At the r2SCAN+U level, BaFe2Nb2P6O24 [P21/c] shows a formation energy relative to the convex hull of 0.0 meV per atom and a ρ_calc of 3.41 g/cm3.